| compound | symmetry | functional | result |
|---|---|---|---|
| Hg4S3Te | Pmn21 | PBEsol | unit cell volume 438.7 Å³; number of formula units Z 2 |
| NiSe$_{2}$ (nickel diselenide) | P$\bar{3}$m1 | LDA | conventional cell volume 50.26 Å³; number of formula units Z 1 |
| Li$_{4}$Os$_{4}$PbSn$_{3}$V$_{4}$ | P$\bar{4}$3m | r²SCAN | unit cell volume 239.3 Å³; number of formula units Z 1 |
| Cl$_{3}$Si | R$\bar{3}$ | r2SCAN+D3(BJ) | cell volume V (hexagonal axes, 24 atoms) 678.6 Å³ |
| SiGeC2 | P3m1 | HSE06 | unit cell volume 176.7 Å³; number of formula units Z 4; volume per atom 11.04 Å³ |
| FeSi-type ruthenium monosilicide | - | PBEsol | unit cell volume 103.1 Å³; number of atoms in the cell 8; volume per atom 12.89 Å³ |
| Cd$_{7}$S$_{2}$Te$_{5}$ | R3m | PET-MAD-S 1.6 (machine-learned potential) | cell volume (hexagonal axes, 42 atoms) 1353 Å³; volume per atom 32.20 Å³ |
| Zr4RuSi4 | C2/m | r²SCAN | unit cell volume 308.7 Å³; number of formula units Z 2; volume per atom 17.15 Å³ |